First-principles data

formula & space group & system & functional & remark & result \\
\hline
HfTiRh2Sb2 & Pm & 121Sb Mössbauer spectrum & DFT (r2SCAN) & - & ⟨δ⟩ relative to InSb 2.66 mm/s \\
MgCu$_2$ (100) on ZrSiS (001) & - & - & r²SCAN+rVV10 & - & work of interfacial separation 1.46 J m-2; shortest distance across the interface 2.38 Å; contact potential difference (CPD) -0.55 eV \\
Al$_9$Ag$_4$Ba & I4/mcm, tetragonal & - & DFT (r2SCAN) & - & worst-axis ρ$_{0λ}$ 20.6 ×10⁻¹⁶ Ω m² \\
Ra2CdGe2O7 & P-421m & - & DFT (r2SCAN) & - & electric field gradient V$_{zz}$ at Ra -21.5 ×10²¹ V/m²; EFG asymmetry parameter η at the Ra site 0.10; electric field gradient V$_{zz}$ at Cd 9.01 ×10²¹ V/m²; EFG asymmetry parameter η at the Cd site 0.00; electric field gradient V$_{zz}$ at Ge 8.78 ×10²¹ V/m²; EFG asymmetry parameter η at the Ge site 0.83 \\
half-Heusler BiPdCe & - & - & r²SCAN+rVV10 & - & ΔE to next VB (same spin) 0.00 eV \\
Ca3(PO4)2 & R-3m & interstitial O & r²SCAN with HSE06 band edges & further charges may be stable & ZPL (e⁻ capture at q = 0) 4.11 eV; Franck–Condon shift for electron capture at charge 0 4.00 eV \\
triclinic tungsten trioxide (001) surface & - & - & DFT (r2SCAN) & - & surface IP 8.1 eV \\
Cr/a-ZrO$_2$ gate stack & - & - & r²SCAN with HSE06 band edges & a learned potential made the glass; doubtful & p-type Schottky barrier height 3.83 eV \\
KLaTe2 & R-3m & - & r²SCAN+rVV10 & - & root-mean-square displacement of K along one axis at 0 K 0.065 Å; root-mean-square displacement of La along one axis at 0 K 0.039 Å; root-mean-square displacement of Te along one axis at 0 K 0.042 Å \\
MoInBa$_2$O$_6$ & R-3m, rhombohedral & - & r²SCAN+U & - & hull distance 73 meV per atom; ρ 6.48 g/cm3 \\
non-crystalline 80TeO$_2$-10Li$_2$O-10Nb$_2$O$_5$ (mol%) & - & - & r²SCAN+rVV10 & a learned potential made the glass; this method failed its lab check; its conductivities tend to be low & thermal conductivity at 600 K from Allen-Feldman theory 0.618 W m⁻¹ K⁻¹ \\
orthorhombic lead(II) oxide & - & Ag replacing Pb & the study of a defect (r²SCAN+rVV10, against HSE06's band edges) & - & formation energy of the defect with the Fermi level at mid-gap, under growth conditions that favour it 1.25 eV \\
Pt$_3$Rh$_4$ & Imm2, orthorhombic & - & DFT (r2SCAN) & - & DOS at the Fermi level 1.49 per eV per atom \\
V$_6$SiC$_3$ & P2$_1$/m, monoclinic & - & DFT (r2SCAN) & - & elastic stiffness C46 -14.7 GPa \\
CaGaB3O7 & Cmme & - & DFT (r2SCAN) & - & E$_g$ (r2SCAN, no SOC) 5.45 eV \\
LiNi2O4 & Imma & - & r²SCAN+U & - & maximum local magnetic moment 0.95 μB; net magnetization 0.18 T; E(lowest non-FM order) − E(FM) 3 meV per magnetic atom \\